First-principles data

Lu (P63/mmc) by r2SCAN => cell volume (2 atoms) 58.20 Å³, volume per atom 29.10 Å³
LaSbTe (P4/nmm) by r2SCAN+D4 => cell volume 187.1 Å³, number of formula units Z 2
Sb2B9N9HBr3 (C2) by r2SCAN+rVV10 => cell volume 1390 Å³, number of atoms in the cell 96, volume per atom 14.48 Å³
Ti5FeSb2 (I4/mcm, tetragonal) by r2SCAN => cell volume (32 atoms) 556.2 Å³